{"compound": "Ca5Sn2Bi intermetallic", "space_group": "I4/mcm", "method": "r2SCAN+rVV10", "cell volume V (32 atoms) [Å³]": 1003}